Computed values

Compound, Symmetry, Case, Method, Remark, Result
InSb2S4Cl, No. 12, "H_i, defect formation energy minimized over growth conditions", r2SCAN+rVV10 with HSE06 band edges, further charges may be stable, formation energy in the +1 charge state with the Fermi level at the valence band maximum -0.20 eV; formation energy in the -1 charge state with the Fermi level at the valence band maximum 2.87 eV
Hg2MgS3, No. 36, "S_i, defect formation energy minimized over growth conditions", r2SCAN+rVV10 with HSE06 band edges, further charges may be stable, formation energy in the -2 charge state with the Fermi level at the valence band maximum 5.36 eV
magnesite (magnesium carbonate), -, "O_i, defect formation energy minimized over growth conditions", r2SCAN with HSE06 band edges, further charges may be stable, formation energy in the +1 charge state with the Fermi level at the valence band maximum 3.15 eV; formation energy in the 0 charge state with the Fermi level at the valence band maximum 4.18 eV; formation energy in the -1 charge state with the Fermi level at the valence band maximum 7.88 eV; formation energy in the -2 charge state with the Fermi level at the valence band maximum 11.49 eV
Sr2Sc2B4O11, No. 2, "V_O, most favourable growth environment for this defect, position 2i, (x, y, z) = (0.04, 0.24, 0.56)", r2SCAN with HSE06 band edges, -, formation energy in the +2 charge state with the Fermi level at the valence band maximum -5.38 eV; formation energy in the +1 charge state with the Fermi level at the valence band maximum -1.35 eV; formation energy in the 0 charge state with the Fermi level at the valence band maximum 2.14 eV; formation energy in the -1 charge state with the Fermi level at the valence band maximum 7.49 eV; formation energy in the -2 charge state with the Fermi level at the valence band maximum 13.11 eV
bismuth triiodide, No. 162, "Sn_Bi, Δμ from equilibrium with the host's decomposition products", r2SCAN+rVV10 with HSE06 band edges, -, formation energy in the +1 charge state with the Fermi level at the valence band maximum -0.18 eV; formation energy in the 0 charge state with the Fermi level at the valence band maximum 0.60 eV; formation energy in the -1 charge state with the Fermi level at the valence band maximum 1.98 eV
KCu4AsS4, P21, "S vacancy, site 2a at 0.34 0.44 0.95, in the growth that favours it most", r2SCAN with HSE06 band edges, further charges may be stable, formation energy in the +2 charge state with the Fermi level at the valence band maximum 1.40 eV; formation energy in the +1 charge state with the Fermi level at the valence band maximum 0.44 eV; formation energy in the 0 charge state with the Fermi level at the valence band maximum 1.30 eV
ordered AgInSe0.5S1.5, No. 5, "Ag_In, defect formation energy minimized over growth conditions", r2SCAN+rVV10 with HSE06 band edges, further charges may be stable, formation energy in the 0 charge state with the Fermi level at the valence band maximum 1.76 eV; formation energy in the -1 charge state with the Fermi level at the valence band maximum 2.00 eV; formation energy in the -2 charge state with the Fermi level at the valence band maximum 3.12 eV
2H-WSe2, P63/mmc, "Cu on W's site, in the growth that favours it most", r2SCAN+rVV10 with HSE06 band edges, -, formation energy in the +1 charge state with the Fermi level at the valence band maximum 3.13 eV; formation energy in the 0 charge state with the Fermi level at the valence band maximum 3.19 eV; formation energy in the -1 charge state with the Fermi level at the valence band maximum 3.87 eV; formation energy in the -2 charge state with the Fermi level at the valence band maximum 4.93 eV; formation energy in the -3 charge state with the Fermi level at the valence band maximum 6.55 eV; formation energy in the -4 charge state with the Fermi level at the valence band maximum 8.59 eV